r²SCAN run on MnAuSn (F4̄3m, #216) finished: DOS(E_F) (with SOC) = 0.28 per eV per atom